Calculations on Co$_{6}$InO$_{8}$ (I4/mmm, no. 139) with PBE+U yield a total magnetic moment per formula unit of 0.06 μB.